DFT results

With DFT-r2SCAN, we obtain for Y3Pd2Si3 in Cmcm a coefficient of thermal expansion (CTE) in the a direction at 300 K of 6.9 ppm/°C, a linear thermal expansion coefficient αb at 300 K of 13.0 ppm/°C and a c-axis CTE at 300 K of 17.6 ppm/°C.

Calculations on CoCuAl in I4mm, no. 107 with DFT-r2SCAN yield a ΔEf of -0.1 eV per atom.

With r2SCAN+rVV10, we obtain for C7H12O4 in C2 an electron effective mass of 9.70 m_0.

With DFT-HSE06, we obtain for Bi₄SnTe₇ in P3̄m1, no. 164 a computed electronic band gap of 0.7 eV.

With DFT-r2SCAN, we obtain for La₂CCl in R3̄m, no. 166 a hyperbolic window width of 0.57 eV and an avg. Im ε_inter for λ from 800 to 2500 nm of 4.6.

With Boltzmann equation in PET-MAD, on a structure that the potential relaxed and DFT didn't, we obtain for tetradymite-type Sb2Te2Se in R-3m (temperature: 300) an orientationally averaged κph at T = 300 K from the BTE with MLIP force constants of 1.66 W m-1 K-1, a κL along the highest-κL direction (BTE, MLIP, 300 K) of 2.22 W m-1 K-1, a lattice thermal conductivity along the least conductive direction at 300 K (BTE, machine-learned potential) of 0.54 W m-1 K-1, a MLIP-based Boltzmann-transport lattice thermal conductivity anisotropy (highest/lowest direction) at 300 K of 4.13, an average isotopically pure lattice thermal conductivity at 300 K (BTE, machine-learning potential) of 1.66 W m-1 K-1 and a MLIP-BTE average phonon linewidth normalized by frequency at 300 K of 5.15 %.

Calculations on CoSeO₃·2H₂O in P2₁/c, no. 14 with r2SCAN+U and HSE06 yield an ε_inf of 2.93, a phonon contribution to the static permittivity of 3.38, a real part of the refractive index of 1.71, a birefringence magnitude of 0.089, a reflectance R (hν < Eg) of 0.069 and an optical polarizability of 10.0 Å³ per formula unit. In experiments on it, the refractive index is 1.728 (cobaltomenite, at 589 nm, single value for biaxial crystal).

Calculations on SrCa₂Ni in C2/m, no. 12 with DFT-r2SCAN yield a C44 of 10.4 GPa, a C55 of 12.1 GPa, a C66 of 13.2 GPa, a C15 of 6.7 GPa, a C25 of 0.4 GPa and a C35 of -1.5 GPa.

With DFT-PBEsol, we obtain for Rb₂CaThO₄ in P2/m, no. 10 (ε_biax = +1.2% in the (010) plane) a lowest q = 0 optical phonon frequency ν_opt (minus sign if imaginary) of 44.74 cm⁻¹, a one-third of the trace of the high-frequency dielectric tensor of 3.600 and an isotropically averaged refractive index n(λ → ∞) of 1.897.

With DFT-r2SCAN, we obtain for corundum-type In₂O₃ in R3̄c, no. 167 (+1.5% biaxial strain in (112̄0), no Poisson relaxation) a static dielectric constant ε0 of 13.

With r2SCAN+rVV10, we obtain for La4SiSbS2 in P2/m a computed electronic band gap of 0.0 eV.

With r2SCAN with HSE06 band edges, we obtain for a N substitutional on O in Ba₂Sc₂(B₂O₅)(BO₃)₂ in C2/c, no. 15 (Wyckoff 4e, fractional coordinates (0, 0.58, 0.25), defect formation energy minimized over allowed chemical potentials) an energy of formation for net charge +1 with the electron chemical potential at the VBM of 1.72 eV, an energy of formation for net charge 0 with the electron chemical potential at the VBM of 2.26 eV and an energy of formation for net charge -1 with the electron chemical potential at the VBM of 4.38 eV.

With DFT-r2SCAN, we obtain for In₂Ga₃Al₂As₇ in R3m, no. 160 a ΔEf of -0.5 eV per atom.

With r2SCAN+rVV10, we obtain for K₂CaInSb₂ in Ibam, no. 72 a ΔEf of -0.7 eV per atom.

With DFT-r2SCAN, we obtain for CNGS (Ca₃Ga₃NbSi₂O₁₄) an average on-site IFC (Ca) of 106 N/m, an average on-site IFC (Ga) of 365 N/m, an average on-site IFC (Nb) of 489 N/m, an average on-site IFC (Si) of 740 N/m and an average on-site IFC (O) of 273 N/m.

With DFT-r2SCAN, we obtain for Cr₈Fe in I4/mmm, no. 139 a fractional change in magnetic moment per fractional change in volume of 1.71 and a bulk modulus of elasticity of 116 GPa.